DFT results

crystal, space group, case, method, remark, result
C18H12N6O4Zn, C2, free carriers (electrons), HSE06 + spin-orbit coupling, "The electrons are so heavy that they may hop rather than move in bands, which the calculation assumes", Seebeck coefficient S at T = 900 K and doping concentration 1e+18 cm⁻³ -763 μV/K; Seebeck coefficient S at T = 900 K and doping concentration 1e+19 cm⁻³ -564 μV/K; Seebeck coefficient S at T = 900 K and doping concentration 1e+20 cm⁻³ -366 μV/K; Seebeck coefficient S at T = 900 K and doping concentration 1e+21 cm⁻³ -163 μV/K
huntite-type yttrium gallium borate, R32, free carriers (electrons), r²SCAN + spin-orbit coupling, -, Seebeck coefficient S at T = 900 K and doping concentration 1e+18 cm⁻³ -668 μV/K; Seebeck coefficient S at T = 900 K and doping concentration 1e+19 cm⁻³ -471 μV/K; Seebeck coefficient S at T = 900 K and doping concentration 1e+20 cm⁻³ -282 μV/K; Seebeck coefficient S at T = 900 K and doping concentration 1e+21 cm⁻³ -116 μV/K
actinium bromide (AcBr3), P63/m, free carriers (electrons), HSE06 + spin-orbit coupling, -, Seebeck coefficient S at T = 900 K and doping concentration 1e+18 cm⁻³ -599 μV/K; Seebeck coefficient S at T = 900 K and doping concentration 1e+19 cm⁻³ -402 μV/K; Seebeck coefficient S at T = 900 K and doping concentration 1e+20 cm⁻³ -212 μV/K; Seebeck coefficient S at T = 900 K and doping concentration 1e+21 cm⁻³ -82 μV/K
CH3NH3AsO2·H2O, P21, free carriers (electrons), r²SCAN + spin-orbit coupling, -, Seebeck coefficient S at T = 900 K and doping concentration 1e+18 cm⁻³ -756 μV/K; Seebeck coefficient S at T = 900 K and doping concentration 1e+19 cm⁻³ -558 μV/K; Seebeck coefficient S at T = 900 K and doping concentration 1e+20 cm⁻³ -360 μV/K; Seebeck coefficient S at T = 900 K and doping concentration 1e+21 cm⁻³ -168 μV/K
SbAsTeSe2, R3m, holes in the valence band, HSE06 + spin-orbit coupling, -, Seebeck coefficient S at T = 900 K and doping concentration 1e+19 cm⁻³ 320 μV/K; Seebeck coefficient S at T = 900 K and doping concentration 1e+20 cm⁻³ 271 μV/K; Seebeck coefficient S at T = 900 K and doping concentration 1e+21 cm⁻³ 109 μV/K
Ba2GaSnP (barium gallium tin phosphide), P21/m, holes in the valence band, HSE06 + spin-orbit coupling, -, Seebeck coefficient S at T = 900 K and doping concentration 1e+18 cm⁻³ 63 μV/K; Seebeck coefficient S at T = 900 K and doping concentration 1e+19 cm⁻³ 105 μV/K; Seebeck coefficient S at T = 900 K and doping concentration 1e+20 cm⁻³ 154 μV/K; Seebeck coefficient S at T = 900 K and doping concentration 1e+21 cm⁻³ 53 μV/K
BiSF, Pnma, free carriers (electrons), r²SCAN + spin-orbit coupling, -, Seebeck coefficient S at T = 900 K and doping concentration 1e+18 cm⁻³ -693 μV/K; Seebeck coefficient S at T = 900 K and doping concentration 1e+19 cm⁻³ -495 μV/K; Seebeck coefficient S at T = 900 K and doping concentration 1e+20 cm⁻³ -299 μV/K; Seebeck coefficient S at T = 900 K and doping concentration 1e+21 cm⁻³ -120 μV/K
SbOF3, P-1, holes in the valence band, r²SCAN + spin-orbit coupling, "The holes are so heavy that they may hop rather than move in bands, which the calculation assumes", Seebeck coefficient S at T = 900 K and doping concentration 1e+18 cm⁻³ 826 μV/K; Seebeck coefficient S at T = 900 K and doping concentration 1e+19 cm⁻³ 628 μV/K; Seebeck coefficient S at T = 900 K and doping concentration 1e+20 cm⁻³ 430 μV/K; Seebeck coefficient S at T = 900 K and doping concentration 1e+21 cm⁻³ 230 μV/K
Hf2ZrNiPd3As4, Pm, holes, r²SCAN + spin-orbit coupling, "The undoped crystal's own electrons and holes change the coefficient by 10 μV/K or more up to 10²⁰ per cm³ at 300 K, up to 10²¹ at 600 K and up to 10²¹ at 900 K, and the second set's often at heavier doping and lower temperature too. Those values, of which some even have their sign reversed, hang on the overlap, and on giving electrons and holes the same relaxation time. r2SCAN can close a real gap. HSE06 gives these bands no gap", Seebeck coefficient S at T = 900 K and doping concentration 1e+18 cm⁻³ -4 μV/K; Seebeck coefficient S at T = 900 K and doping concentration 1e+19 cm⁻³ -3 μV/K; Seebeck coefficient S at T = 900 K and doping concentration 1e+20 cm⁻³ 2 μV/K; Seebeck coefficient S at T = 900 K and doping concentration 1e+21 cm⁻³ 32 μV/K
NbSiAs, P4/nmm, holes, HSE06 + spin-orbit coupling, -, Seebeck coefficient S at T = 900 K and doping concentration 1e+18 cm⁻³ -16 μV/K; Seebeck coefficient S at T = 900 K and doping concentration 1e+19 cm⁻³ -15 μV/K; Seebeck coefficient S at T = 900 K and doping concentration 1e+20 cm⁻³ -13 μV/K; Seebeck coefficient S at T = 900 K and doping concentration 1e+21 cm⁻³ 10 μV/K
Ti3Ni4Sb4 (titanium nickel antimonide), I-42m, free carriers (electrons), r²SCAN + spin-orbit coupling, "The undoped crystal's own electrons and holes change the coefficient by 10 μV/K or more up to 10¹⁸ per cm³ at 600 K and up to 10¹⁹ at 900 K, and the second set's often at heavier doping and lower temperature too. Those values hang on the gap, and on giving electrons and holes the same relaxation time. HSE06 gives these bands a gap of 0.81 eV", Seebeck coefficient S at T = 900 K and doping concentration 1e+18 cm⁻³ -105 μV/K; Seebeck coefficient S at T = 900 K and doping concentration 1e+19 cm⁻³ -312 μV/K; Seebeck coefficient S at T = 900 K and doping concentration 1e+20 cm⁻³ -352 μV/K; Seebeck coefficient S at T = 900 K and doping concentration 1e+21 cm⁻³ -176 μV/K
HfRh3B (hafnium rhodium boride), Pm-3m, free carriers (electrons), HSE06 + spin-orbit coupling, -, Seebeck coefficient S at T = 900 K and doping concentration 1e+20 cm⁻³ -92 μV/K
Pt5AlP (platinum aluminum phosphide), P4/mmm, holes in the valence band, r²SCAN + spin-orbit coupling, "The undoped crystal's own electrons and holes change the coefficient by 10 μV/K or more up to 10²⁰ per cm³ at 300 K, up to 10²¹ at 600 K and up to 10²¹ at 900 K, and the second set's often at heavier doping and lower temperature too. Those values, of which some even have their sign reversed, hang on the overlap, and on giving electrons and holes the same relaxation time. r2SCAN can close a real gap. HSE06 gives these bands no gap", Seebeck coefficient S at T = 900 K and doping concentration 1e+18 cm⁻³ -4 μV/K; Seebeck coefficient S at T = 900 K and doping concentration 1e+19 cm⁻³ -4 μV/K; Seebeck coefficient S at T = 900 K and doping concentration 1e+20 cm⁻³ -3 μV/K; Seebeck coefficient S at T = 900 K and doping concentration 1e+21 cm⁻³ 7 μV/K
cobalt monoboride (CoB), Pnma, free carriers (electrons), r²SCAN + spin-orbit coupling, "The undoped crystal's own electrons and holes change the coefficient by 10 μV/K or more up to 10²⁰ per cm³ at 300 K, up to 10²¹ at 600 K and up to 10²¹ at 900 K, and the second set's often at heavier doping and lower temperature too. Those values, of which some even have their sign reversed, hang on the overlap, and on giving electrons and holes the same relaxation time. r2SCAN can close a real gap. HSE06 gives these bands a gap of 0.11 eV", Seebeck coefficient S at T = 900 K and doping concentration 1e+18 cm⁻³ -26 μV/K; Seebeck coefficient S at T = 900 K and doping concentration 1e+19 cm⁻³ -27 μV/K; Seebeck coefficient S at T = 900 K and doping concentration 1e+20 cm⁻³ -32 μV/K; Seebeck coefficient S at T = 900 K and doping concentration 1e+21 cm⁻³ -73 μV/K
MgHgTe2, Pmn21, holes, r²SCAN + spin-orbit coupling, "The undoped crystal's own electrons and holes change the coefficient by 10 μV/K or more up to 10¹⁸ per cm³ at 900 K, and the second set's often at heavier doping and lower temperature too. Those values hang on the gap, and on giving electrons and holes the same relaxation time. r2SCAN usually makes a gap too narrow. HSE06 gives these bands a gap of 1.14 eV", Seebeck coefficient S at T = 900 K and doping concentration 1e+18 cm⁻³ 545 μV/K; Seebeck coefficient S at T = 900 K and doping concentration 1e+19 cm⁻³ 434 μV/K; Seebeck coefficient S at T = 900 K and doping concentration 1e+20 cm⁻³ 242 μV/K; Seebeck coefficient S at T = 900 K and doping concentration 1e+21 cm⁻³ 81 μV/K
thallium pentaphosphide (TlP5), Pmc21, free carriers (electrons), HSE06 + spin-orbit coupling, -, Seebeck coefficient S at T = 900 K and doping concentration 1e+18 cm⁻³ -680 μV/K; Seebeck coefficient S at T = 900 K and doping concentration 1e+19 cm⁻³ -482 μV/K; Seebeck coefficient S at T = 900 K and doping concentration 1e+20 cm⁻³ -288 μV/K; Seebeck coefficient S at T = 900 K and doping concentration 1e+21 cm⁻³ -109 μV/K